r²SCAN gives ordered Mg₂PdIn₀.₅Al₀.₅ (space group #187) an energy above hull of 54 meV/atom, a cohesive energy of 3.09 eV/atom, a states at Fermi level of 0.32 per eV per atom, an unenhanced Sommerfeld coefficient of 2.96 mJ/(mol K²) and a density of 4.95 g/cm³.

r²SCAN+rVV10, harmonic predicts that AgHg2GaTe4 (space group I-42m) has a ratio of the lowest phonon gap's upper edge to its lower (1 if there is no gap) by r2SCAN of 1.15, a zero-point energy by r2SCAN of 18.6 meV per atom and a vibrational entropy at 298 K by r2SCAN of 395.2 J/(mol K).